| Compound | Symmetry | Case | Method | Result |
|---|---|---|---|---|
| Hf₃VN | Pm-3m | keeping the Hf₃TiN lattice | DFT-HSE06 | D(E) averaged from about 0.2 eV below to about 0.2 eV above E_F 0.456 states/eV per atom; spin polarization near the Fermi level 0.97 %; maximum local spin moment 2.404 Bohr magnetons |
| Nb₃WV₂C₆ | Pm | niobium-site tantalum (Ta_{Nb}) (site 3 of 3), 1 of 6 replaced | r2SCAN+SOC | D(E) averaged from about 0.4 eV below to about 0.4 eV above E_F 0.417 states/eV per atom |
| LaAl12O19 | P63/mmc | - | DFT-r2SCAN | density 4.27 g/cm3; energy relative to the most stable decomposition products 69 meV per atom; atomisation energy per atom 6.41 eV atom⁻¹; electronic DOS g(E_F) 0.11 per eV per atom |
| C₁₀H₉Br₄N₃Pt | P2₁/m | - | r2SCAN+rVV10 | Pt 5d electron count per atom (filled states) 8.1; band center ε_5d − E_VBM of occupied Pt states -3.89 eV; C 2p electron count per atom (filled states) 2.6; band center ε_2p − E_VBM of occupied C states -5.21 eV; N 2p electron count per atom (filled states) 3.3; band center ε_2p − E_VBM of occupied N states -5.87 eV |
| Ga₂VBr₂Cl₆ | P-3 | - | r2SCAN+U+rVV10 | avg. spin mag. moment per V (own + induced) 3 Bohr magnetons |
| HfZr₃Ti₃Tl | P3m1 | - | DFT-PBEsol | D(E) averaged from about 0.4 eV below to about 0.4 eV above E_F 1.171 states/eV per atom |
| CsTlIn2Br4 | P2/m | - | AM05 | average volume per atom 39 Å^3/atom |
| NiAs-type palladium monotelluride | - | - | r2SCAN+SOC | D(E) averaged from about 0.2 eV below to about 0.2 eV above E_F 0.532 states/eV per atom; ⟨v_F⟩ 5.318 10⁵ m/s |